DFT (r2SCAN) gives Ca1 Ir1 Sn1 (P4/nmm) (at 1.5 GPa) a density of states N(E) averaged over approximately EF ± 0.2 eV of 0.446 states/eV per atom. DFT (PBEsol) gives Sr2CuO2Cl2 (I4/mmm) (+3% uniaxial strain along [110]) a density of states N(E) averaged over approximately EF ± 0.2 eV of 0.133 states/eV per atom, an E(ε) − E(0) of 6.650 meV atom⁻¹ and a uniaxial stress (tension positive) of 4.184 GPa. DFT (PBEsol) gives As2 Ba1 Tl2 (R-3m) a density of states N(E) averaged over approximately EF ± 0.2 eV of 0.045 states/eV per atom. DFT (r2SCAN) gives a (110) slab of La4 Pd2 Sn5 (C2/m) (8.6 Å slab) a density of states N(E) averaged over approximately EF ± 0.2 eV of 0.578 states/eV per atom. hybrid DFT (HSE06) gives Ga1 Mg1 (C2/m) a density of states N(E) averaged over approximately EF ± 0.2 eV of 0.326 states/eV per atom and an average electron speed at the Fermi level of 11.58 10⁵ m/s. DFT-LDA gives Cl1 H1 (Pm-3m) (at 1.5 GPa) a density of states N(E) averaged over approximately EF ± 0.2 eV of 0.770 states/eV per atom, an average electron speed at the Fermi level of 4.843 10⁵ m/s and a ΔH relative to Pnma of 1536 meV atom⁻¹. DFT (r2SCAN) predicts that Pb3 Sn1 (Pmmn) (in the GePb3 lattice) has a density of states N(E) averaged over approximately EF ± 0.2 eV of 0.173 states/eV per atom. BEEF-vdW predicts that Mg1 O1 Sc3 (Cmmm) has a density of states N(E) averaged over approximately EF ± 0.2 eV of 0.642 states/eV per atom. HSEsol predicts that a (0001) slab of Al1 Au1 (P6_3/mcm) (4.8 Å slab) (remark: doubtful) has a density of states N(E) averaged over approximately EF ± 0.2 eV of 0.287 states/eV per atom. HSE12s+SOC predicts that TiAuIn2 (P4/mmm) (-3.6% uniaxial strain along [001]) has a density of states N(E) averaged over approximately EF ± 0.2 eV of 0.450 states/eV per atom, an average electron speed at the Fermi level of 5.044 10⁵ m/s, an E(ε) − E(0) of 7.852 meV atom⁻¹ and a uniaxial stress (tension positive) of -3.933 GPa. WC predicts that Ag1 Ca1 Te2 (P4/mmm) has a density of states N(E) averaged over approximately EF ± 0.2 eV of 0.487 states/eV per atom and an average electron speed at the Fermi level of 5.329 10⁵ m/s. r²SCAN+SOC gives Mg2 Pt3 Sc2 (R-3m) a density of states N(E) averaged over approximately EF ± 0.2 eV of 0.488 states/eV per atom. vdW-DF-cx predicts that hcp Ba (P63/mmc) has a density of states N(E) averaged over approximately EF ± 0.2 eV of 1.285 states/eV per atom and an average electron speed at the Fermi level of 2.835 10⁵ m/s. WC predicts that NaIr2 (Fd-3m) has a density of states N(E) averaged over approximately EF ± 0.2 eV of 1.766 states/eV per atom. DFT-LDA gives a (110) slab of Ga1 Y1 Zr2 (Cmcm) (8.3 Å slab) a density of states N(E) averaged over approximately EF ± 0.2 eV of 1.174 states/eV per atom. DFT (r2SCAN) gives Fe3Co2 (P-3m1) a density of states N(E) averaged over approximately EF ± 0.2 eV of 0.296 states/eV per atom, a degree of spin polarisation around EF of -34.09 % and a largest single-site spin moment (m_max) of 2.997 μ_B. HSEsol+SOC gives La2 Si1 Zn1 (Pmc2_1) a density of states N(E) averaged over approximately EF ± 0.2 eV of 0.848 states/eV per atom. DFT-LDA predicts that Co1 Ni4 (Immm) has a density of states N(E) averaged over approximately EF ± 0.2 eV of 1.372 states/eV per atom, a degree of spin polarisation around EF of -74.99 % and a largest single-site spin moment (m_max) of 1.657 μ_B. hybrid DFT (HSE06) predicts that Co1 Ni1 Pt1 Si3 (Pmm2) (under uniaxial strain of -1.2% in the [100] direction) has a density of states N(E) averaged over approximately EF ± 0.2 eV of 0.370 states/eV per atom. DFT (PBEsol) predicts that VWN (Imma) has a density of states N(E) averaged over approximately EF ± 0.2 eV of 0.468 states/eV per atom, an isotropic shear modulus μ (Hill approximation) of 155.2 GPa, a modulus of elasticity (Hill average) of 395.2 GPa, a direction-averaged Drude plasma frequency of 3.733 eV, a bulk resistivity × MFP, directional mean of 13.88 10⁻¹⁶ Ω m² and a Hill-averaged Poisson ratio of 0.273. r²SCAN+rVV10 gives Pd7 V1 (I4/mmm) a density of states N(E) averaged over approximately EF ± 0.2 eV of 0.910 states/eV per atom. hybrid DFT (HSE06) gives a (101) slab of Ag1 Ga2 Pt2 (P4/mbm) (10.5 Å slab) a density of states N(E) averaged over approximately EF ± 0.2 eV of 0.274 states/eV per atom. DFT (PBEsol) predicts that SrPb2Bi (P4/mmm) (-1.6% biaxial strain in the (110) plane) has a density of states N(E) averaged over approximately EF ± 0.2 eV of 0.569 states/eV per atom, an average electron speed at the Fermi level of 6.173 10⁵ m/s, an E(ε) − E(0) of 3.757 meV atom⁻¹ and a ⟨σ∥⟩ (tension positive) of -1.246 GPa. r²SCAN+D3(BJ) gives Ag1 Ga1 Se2 (R-3m) a density of states N(E) averaged over approximately EF ± 0.2 eV of 0.229 states/eV per atom and an average electron speed at the Fermi level of 4.232 10⁵ m/s.